Hg5Se2Te3 (Imm2) by PET-OMat-S (machine-learned potential) -> conventional cell volume 688.2 Å³, number of formula units Z 2